1. Ag2ZnGeTe4 (I-4), V on Ge's site: the study of a defect (r²SCAN+rVV10, along one configuration coordinate) full width at half maximum of the defect emission at 300 K 0.17 eV
2. CdZn2Se3 (No. 9), Sn_Se center: the study of a defect (r²SCAN+rVV10, along one configuration coordinate) full width at half maximum of the defect emission at 300 K 0.38 eV, total Huang-Rhys (HR) factor of the defect centre 27.5